First-principles data

Fe4Co3Pd intermetallic [P4/mmm]
functional: DFT (PBE)
cell volume V: 97.17 Å³
number of atoms in the cell: 8

Si [Ia-3]
functional: DFT (PBEsol)
unit cell volume (16 atoms): 288.9 Å³
volume per atom: 18.06 Å³

SrFe2F6 [Fddd]
functional: r2SCAN+U
volume of the conventional unit cell: 1071 Å³
number of formula units Z: 8

VRuRhZn intermetallic [F-43m]
functional: HSEsol
volume of the unit cell (16 atoms): 205.0 Å³

Ba2NiZrS5 [Cmc21]
functional: r2SCAN+rVV10
volume of the unit cell: 879.1 Å³
number of atoms in the cell: 36

SiO2 [Fd-3m]
functional: TPSS
cell volume: 413.2 Å³
number of formula units Z: 8

Ba2LiScO4 [P4/mmm]
functional: DFT (PBEsol)
cell volume V: 135.1 Å³
number of formula units Z: 1

defect chalcopyrite zinc aluminum selenide
functional: DFT (PBE)
volume of the conventional unit cell: 349.0 Å³
number of atoms in the cell: 14
volume per atom: 24.93 Å³

Mg4Ba2SbAs3 [Cm]
functional: DFT (PBEsol)
unit cell volume (20 atoms): 554.1 Å³

YAu2 [I4/mmm]
functional: r2SCAN+D4
volume of the conventional unit cell (6 atoms): 123.8 Å³

Ca4AsSe2Cl [I4/mmm]
functional: PBE0
volume of the unit cell (16 atoms): 419.8 Å³

sodium magnesium fluoride (NaMgF3) [Pnma]
functional: optB86b-vdW
cell volume: 228.2 Å³
number of atoms in the cell: 20